Computed values

palladium (110) [Fm3̄m] on top of boron phosphide (110) [F4̄3m]
functional: r2SCAN+rVV10
shortest interatomic distance across the interface: 2.10 Å
interface dipole: -0.59 eV

barium rhodium gallium phosphide (BaRh₂GaP) in I4mm
functional: r2SCAN meta-GGA
E_f: -1.0 eV atom⁻¹

KSc2FeO6 in R-3, on the lattice of KLa2FeO6
functional: DFT (PBEsol)
lowest ω_opt(Γ) (< 0 if imaginary): 47.00 cm^-1

Y3InN in Pm-3m, +2.25% biaxial strain in the (001) plane, other dimensions held
functional: DFT (PBEsol)
ρ0 × λ (∥ c): 24.37 10⁻¹⁶ Ω m²
energy relative to the unstrained structure: 15.18 meV per atom
average in-plane normal stress (+ tensile, − compressive): 4.699 GPa